Simulation summary

Compound; Space group; Case; Theory; Remark; Result
InGaZnO4 (IGZO); P2/m; vacancy–aluminum defect pair (V_Ga–Al_Ga), alloy with ordered site occupancy; DFT (r2SCAN); Al_Ga–v_Ga can rearrange into a lower defect; metastable transition level above valence band (-1/-2) 0.69 eV
monoclinic hafnia; -; lithium–yttrium defect pair (Li_i–Y_Hf); DFT (r2SCAN); -; metastable transition level above valence band (0/-1) 4.76 eV
HfZrO4 (HZO); Pc; yttrium–tantalum defect pair (Y_Hf–Ta_Hf), alloy with ordered site occupancy; DFT (r2SCAN); -; "metastable transition level above valence band (-1/-2) 4.38 eV; metastable transition level above valence band (-2/-3) 4.51 eV"
β-gallium(III) oxide; -; vacancy–sulfur defect pair (V_Ga–S_O); hybrid DFT (HSE06); S_O–v_Ga can rearrange into a lower defect; "metastable transition level above valence band (-2/-3) 2.96 eV; metastable transition level below conduction band (-2/-3) 1.22 eV"
wurtzite AlN; P63mc; Si on Al's site next to a vacancy of N; hybrid DFT (HSE06); -; "metastable transition level above valence band (+3/+2) 0.47 eV; metastable transition level below conduction band (+3/+2) 5.13 eV; metastable transition level above valence band (-1/-2) 5.20 eV; metastable transition level below conduction band (-1/-2) 0.40 eV; metastable transition level above valence band (-2/-3) 5.15 eV; metastable transition level below conduction band (-2/-3) 0.44 eV"
c-boron nitride; -; hydrogen–sulfur defect pair (H_i–S_N); hybrid DFT (HSE06); S_N–H_i(+2) is lower with its parts further apart; "metastable transition level above valence band (+2/+1) 2.67 eV; metastable transition level below conduction band (+2/+1) 3.12 eV"
beta-silicon nitride; -; oxygen–hafnium defect pair (O_N–Hf_Si); DFT (r2SCAN); the host may rearrange around Hf_Si–O_N(-1); "metastable transition level above valence band (0/-1) 2.95 eV; metastable transition level above valence band (-1/-2) 4.50 eV"
zircon-type hafnium silicate; -; hydrogen–vacancy defect pair (H_i–V_Hf); DFT (r2SCAN); the host may rearrange around v_Hf–H_i(+1); metastable transition level above valence band (+1/0) 0.52 eV
wurtzite GaN; P63mc; In on Ga's site next to interstitial F; DFT (r2SCAN); In_Ga–F_i can rearrange into a lower defect; metastable transition level above valence band (0/-1) 0.05 eV
α-aluminum oxide; -; nitrogen–chlorine defect pair (N_O–Cl_O); hybrid DFT (HSE06); "Cl_O–N_O(+4) may not be converged; the host may rearrange around Cl_O–N_O(+4)"; "metastable transition level above valence band (+4/+3) 0.86 eV; metastable transition level below conduction band (+4/+3) 7.24 eV"
hexagonal La2O3; P-3m1; Sr on La's site next to a vacancy of O; hybrid DFT (HSE06); -; "metastable transition level above valence band (-1/-2) 5.16 eV; metastable transition level below conduction band (-1/-2) 0.14 eV; metastable transition level above valence band (-2/-3) 5.17 eV; metastable transition level below conduction band (-2/-3) 0.14 eV"
Si (silicon); -; hydrogen interstitial; hybrid DFT (HSE06); -; "metastable transition level above valence band (+1/0) 0.95 eV; metastable transition level below conduction band (+1/0) 0.20 eV; metastable transition level above valence band (0/-1) 0.64 eV; metastable transition level below conduction band (0/-1) 0.50 eV"
cassiterite (tin dioxide); -; zinc–nitrogen defect pair (Zn_Sn–N_O); hybrid DFT (HSE06); N_O–Zn_Sn(+5) may not be converged; "metastable transition level above valence band (+5/+4) 1.36 eV; metastable transition level below conduction band (+5/+4) 1.48 eV"
rutile titanium dioxide; P42/mnm; niobium–magnesium defect pair (Nb_Ti–Mg_Ti); hybrid DFT (HSE06); sensitive to the host's soft mode; "metastable transition level above valence band (0/-1) 0.25 eV; metastable transition level below conduction band (0/-1) 3.14 eV"
monoclinic zirconium dioxide; -; tantalum–carbon defect pair (Ta_Zr–C_O); hybrid DFT (HSE06); "the host may rearrange around C_O–Ta_Zr(+7); C_O–Ta_Zr(+7) may not be converged"; "metastable transition level above valence band (+7/+6) 2.81 eV; metastable transition level below conduction band (+7/+6) 2.40 eV"
cubic yttria; -; oxygen–silicon defect pair (O_i–Si_Y); hybrid DFT (HSE06); the host may rearrange around Si_Y–O_i(+3); "metastable transition level above valence band (+3/+2) 0.95 eV; metastable transition level below conduction band (+3/+2) 4.71 eV"